Simulation summary

Formula  Symmetry  Case  Method  Result  expt.
AgPdSn2  P-3m1  -  r2SCAN  lowest ω_opt(Γ) (< 0 if imaginary) 85.17 cm⁻¹  -
NiAs-type SnCu  P63/mmc  at 4 GPa  PBEsol  lowest ω_opt(Γ) (< 0 if imaginary) 126.6 cm⁻¹; basal-plane resistivity due to electron-phonon scattering at room temperature 4.510 uOhm cm; c-axis ρe-ph at room temperature 5.959 uOhm cm; EPC constant λ 0.292; electron mean free path at room temperature 19.02 nm  -
AlGa  P4/mmm  -  PBE  lowest ω_opt(Γ) (< 0 if imaginary) 124.7 cm⁻¹  -
LiBGeS4  I-4  -  PBEsol  lowest ω_opt(Γ) (< 0 if imaginary) 113.6 cm⁻¹; mean κ_lat (T = 300 K) 8.050 W m-1 K-1; κL (⊥ c, 300 K) 7.780 W m-1 K-1; c-axis phonon thermal conductivity κph at room temperature 8.592 W m-1 K-1; mean κ_lat of the monoisotopic crystal at room temperature 8.189 W m-1 K-1  -
hexagonal RuVN₂  P6̄m2, No. 187  -  PBE  lowest ω_opt(Γ) (< 0 if imaginary) -159.5 cm⁻¹  -
trigonal TaMo₂CN₂  P3m1, No. 156  -  PET-MAD-S 1.6 (machine-learned potential)  lowest ω_opt(Γ) (< 0 if imaginary) 126.7 cm⁻¹  -
hcp rhenium  P6₃/mmc, No. 194  -1.5% (101̄0) biaxial strain  PBEsol  lowest ω_opt(Γ) (< 0 if imaginary) 117.7 cm⁻¹; EPC constant λ 0.689; electron mean free path at room temperature 5.082 nm  unstrained Re (P63/mmc): electron–phonon coupling constant 0.46 (by McMillan's formula)
tetragonal Ca₂ZnN₂  I4/mmm, No. 139  pressure: 8 GPa  PET-OMAD-S (machine-learned potential)  lowest ω_opt(Γ) (< 0 if imaginary) 151.8 cm⁻¹; mean κ_lat (T = 300 K) 14.27 W m-1 K-1; κL (⊥ c, 300 K) 14.28 W m-1 K-1; c-axis phonon thermal conductivity κph at room temperature 14.25 W m-1 K-1; mean κ_lat of the monoisotopic crystal at room temperature 15.08 W m-1 K-1  -